Calculations on D8m pentamolybdenum trisilicide (temperature: 300 K) with r²SCAN yield a cubic anharmonic force as a percentage of the harmonic force at classical thermal displacements of 12, a Γ_4ph as a percentage of Γ_total for heat-carrying phonons of 2 and a coherence contribution to lattice thermal conductivity in percent of 3.